DFT results

[r2SCAN] Ge3Pt4Sr2Ti (P-4m2): net magnetic moment = 0.00 μB/formula unit
[vdW-DF-cx] Al3CeNi2 (P6/mmm): net magnetic moment = 0.00 μB/formula unit
[PBE] MnSe (P63mc) (remark: not the ground state): net magnetic moment = 5.0 μB/formula unit
[r2SCAN] H2K2Pt (I4/mmm): net magnetic moment = 0.00 μB/formula unit
[r2SCAN+rVV10] Nb2S4Se2W (Cm): net magnetic moment = 0.00 μB/formula unit
[r2SCAN] Ca5In4La (P4/mmm): net magnetic moment = 0.00 μB/formula unit
[r2SCAN] FeMn2Ni (P2/m) (remark: another spin order may be lower): net magnetic moment = 8.51 μB/formula unit
[r2SCAN] Ba2La4CuPtO10 (Cmmm): net magnetic moment = 1.00 μB/formula unit
[MS-B86bl] NiFe (R-3m): net magnetic moment = 3.42 μB/formula unit
[r2SCAN+rVV10] Ga3Te2 (C2/m): net magnetic moment = 0.00 μB/formula unit
[HSE06] CoCrRh2 (I4/mmm): net magnetic moment = 5.65 μB/formula unit
[r2SCAN] hafnium mononitride (HfN) (R-3m): net magnetic moment = 0.00 μB/formula unit
[r2SCAN] C36Ga11LuN12Si36 (Cm): net magnetic moment = 0.00 μB/formula unit
[B3LYP] Cu2S (P43212): net magnetic moment = 0.00 μB/formula unit
[v2-sregTM] Ni2Rh5 (I4/mmm): net magnetic moment = 1.46 μB/formula unit
[HSE06] manganese monogermanide (MnGe) (Pm-3m) (remark: another spin order may be lower): net magnetic moment = 4.20 μB/formula unit
[HSE06] AlCdCuTe3 (Cm): net magnetic moment = 0.00 μB/formula unit
[r2SCAN] FeMn2O8P2 (P2_1/c): net magnetic moment = 0.00 μB/formula unit
[r2SCAN] aluminate sodalite Al6O12SSr4: net magnetic moment = 0.00 μB/formula unit
[r2SCAN+U] Na2NiRh3F12 (R-3m): net magnetic moment = 1.00 μB/formula unit
[HISS] CoGeRuTi (F-43m) (remark: other calculations of this phase find no net moment): net magnetic moment = 1.0 μB/formula unit
[r2SCAN] In2NbRuSn3 (Pmm2): net magnetic moment = 0.00 μB/formula unit
[r2SCAN+U] BeO3Ti2 (P-62m) (remark: the magnetic order is undecided): net magnetic moment = 0.00 μB/formula unit
[r2SCAN] BPt2Yb (P6_222): net magnetic moment = 0.15 μB/formula unit
[WC] Fe3Co4Ga (P4/mmm): net magnetic moment = 14.06 μB/formula unit
[r2SCAN] AgCa2N (Cmcm): net magnetic moment = 0.00 μB/formula unit
[r2SCAN+rVV10] BaY2ZnO5 (Pnma): net magnetic moment = 0.00 μB/formula unit
[r2SCAN] AlCu3S4 (I-42m): net magnetic moment = 0.00 μB/formula unit
[MS-B86bl] CoPtZnZr (F-43m) (remark: other calculations of this phase find no net moment): net magnetic moment = 1.03 μB/formula unit
[r2SCAN] B2O6SnZr (R-3): net magnetic moment = 0.00 μB/formula unit
[HSE06+D3] AsMg3Sb (P6_3mc): net magnetic moment = 0.00 μB/formula unit
[MS2] Au2CoIn (P3m1) (remark: another spin order may be lower): net magnetic moment = 1.71 μB/formula unit